| Compound | Space group | Method | Formation energy from the elements [eV per atom] |
|---|---|---|---|
| Nb2CrB2 | P4/mbm | r2SCAN | -0.66 |
| trigonal Sr$_3$Al$_2$O$_9$B$_2$ | No. 164 | r2SCAN | -3.01 |
| tetragonal intermetallic BaTi$_2$Bi$_2$ | No. 139 | r2SCAN | -0.56 |
| orthorhombic CrSm$_8$Te$_{13}$Cl | No. 36 | r2SCAN+rVV10 | -1.66 |
| tetragonal intermetallic Y$_2$PdIn$_8$ | No. 123 | r2SCAN | -0.52 |
| tetragonal cesium silver iodide Cs$_3$Ag$_2$I$_7$ | No. 139 | r2SCAN+rVV10 | -1.00 |
| tetragonal VRb$_2$Br$_2$Cl$_4$ | No. 139 | r2SCAN+U+rVV10 | -1.66 |
| monoclinic tantalum molybdenum selenide Ta$_2$MoSe$_6$ | No. 12 | r2SCAN+rVV10 | -0.83 |
| tetragonal ordered K$_{0.5}$Na$_{0.5}$OH | No. 140 | r2SCAN | -1.43 |
| Y2IrPdAl4 | Amm2 | r2SCAN | -0.88 |
| MnSbO4 | I41md | r2SCAN+U | -1.82 |
| tetragonal intermetallic SrZnAl$_3$ | No. 107 | r2SCAN | -0.32 |